Calculations on ordered Cd0.75Zn0.25Te (P-43m) with r²SCAN+rVV10 yield a mean phonon frequency (Cd) of 96 cm-1, a mean phonon frequency (Zn) of 131 cm-1 and a mean phonon frequency (Te) of 110 cm-1.
With r²SCAN+U, we obtain for Sr2TiVO6 (I4/mmm) a bulk modulus of 182 GPa.
Calculations on zinc hopping between interstitial positions in zinc-blende GaSb (neutral charge state) with RPA+ on HSE06's orbitals (remark: At the lowest form or the saddle a carrier is only weakly bound, and spreads over much of the supercell; HSE06's own value at that k-point differs by 0.36 eV from that with the cell's usual sampling, so the defect's levels disperse or its state differs; The program warned of gap_may_close) yield a migration barrier (in all three dimensions) of 1.52 eV.
With r2SCAN, we obtain for Sc5Ru4Sn (P4/mmm) (remark: metallic, and in good metals electrons carry most of the heat) a bulk over shear modulus of 2.32, a longitudinal sound speed of 5.31 km/s, a transverse sound speed of 2.78 km/s, a mean sound speed of 3.11 km/s, a Debye temperature of 357 K and a minimum lattice thermal conductivity of 0.90 W/(m K).
With r2SCAN, we obtain for V2CrIr5 (Pbam) a formation energy of -0.47 eV/atom.
Calculations on Mg2PdPt (I4/mmm) (pair: Pd Pt) with a learned potential yield a cost of the cheapest exchange of two atoms by a learned potential, in cells that it relaxed and DFT didn't of 0.09 eV and a height of the lowest other order in the smallest cells, or in any if it lies clearly below the crystal, by a learned potential, in cells that it relaxed and DFT didn't of 7 meV per atom.
With r²SCAN, from the Fermi surface, we obtain for Ti2TaMo2 (R-3m) a mean plasma frequency of 3.96 eV.
With r2SCAN, we obtain for YUPt6 (P4/mmm) a colour CIELAB (L*) of 80, a colour CIELAB (a*) of -3, a colour CIELAB (b*) of -4 and a colour CIELAB (C*) of 5.
Calculations on holes in ErAgPb (P-62m) with HSE06 yield a Seebeck coefficient at 300 K (doping 1e+18 per cm³) of -11 μV/K, a Seebeck coefficient at 300 K (doping 1e+19 per cm³) of -11 μV/K, a Seebeck coefficient at 300 K (doping 1e+20 per cm³) of -10 μV/K and a Seebeck coefficient at 300 K (doping 1e+21 per cm³) of 30 μV/K.
Calculations on Y4RhCu3 (Pmm2) with r2SCAN yield a unscreened plasma energy of free electrons of 3.40 eV, a least unscreened plasma energy over polarisations of 2.33 eV, a lowest plasmon of 12.31 eV, a plasmonic quality −ε1/ε2 at 633 nm of 0.48, a sunlight absorbed by an opaque piece of 39 % and a daylight through a 10 nm film of 34 %.
Calculations on RhPS (P2_13) with r2SCAN yield an electron Frohlich coupling of 0.208, an electron polaron binding of 9.9 meV, an electron polaron mass of 1.4 m_e, a hole Frohlich coupling of 0.106, a hole polaron binding of 5.0 meV and a hole polaron mass of 0.43 m_e.
Calculations on Y4SnTe3 (I4/mmm) with r²SCAN+rVV10 yield a mean interband ε2 from 800 to 2500 nm of 5.0.
With PET-OMat-S (machine-learned potential), we obtain for Ru2Co11NiZn2 (I4/mmm) (biaxial ε∥ = -1%, (001) plane) an energy relative to the unstrained cell of 1.740 meV/atom and a mean in-plane stress, positive in tension of -2.475 GPa.
Calculations on NbFeCoIr (Pmmm) with r2SCAN yield a log moment slope with log volume of 2.14 and a hydrostatic bulk modulus of 211 GPa.
Calculations on In4Ge3O12 (P-1) with r²SCAN+rVV10 yield a volume of 11.2 Å³/atom.
Calculations on MgZr(BO3)2 (C2/c) with HSE06 yield a calculated least direct gap of 5.69 eV.